crystal	theory	remark	valence band offset of the film with respect to the substrate [eV]	conduction band offset of the film with respect to the substrate [eV]
Xe(110)/NbFeSb(110) junction	r2SCAN+rVV10 with HSE06 band edges	-	-4.54	1.18
ε-GaSe(0001)/SrN₂O₆(111) junction	r2SCAN+rVV10 with HSE06 band edges	-	4.47	0.470
CaPtO₃(110)/Si₂N₂O(110) junction	r2SCAN+rVV10 with HSE06 band edges	-	-0.16	-3.70
BaMg₂As₂(0001)/MgF₂(100) junction	r2SCAN+rVV10 with HSE06 band edges	-	6.93	-1.12
Ca₂SnO₄(010)/hexagonal GaN(0001)A junction	r2SCAN+rVV10 with HSE06 band edges	-	-1.24	0.04
P-4m2 InGaP2(100) [zincblende (110)] on P-4m2 AlInAs2(100) [zincblende (110)]	r2SCAN+rVV10	not checked against measurements	-0.21	0.04
P63/mmc MoSe2(0001) on F-43m InP(110)	r2SCAN+rVV10 with HSE06 band edges	-	0.0964	0.116
I-42d ZnGeAs2(100) on Fd-3m Ge(100), fit 2	r2SCAN+rVV10 with dielectric-dependent hybrid r2SCAN band edges	this method missed its lab check	-0.23	0.13
LaOCl(001)/TlSbTe₂(10-14) junction	r2SCAN+rVV10 with HSE06 band edges	-	-3.70	1.79
CaO₂(001)/AlN(11-20) junction	r2SCAN+rVV10 with HSE06 band edges	-	-0.79	-1.33
GeSe(100)/PbTi₃O₇(101) junction	r2SCAN+rVV10 with HSE06 band edges	-	2.38	0.43
R3m RbIO3(11-20) on F-43m AlAs(110)	r2SCAN+rVV10 with HSE06 band edges	-	-2.54	-0.93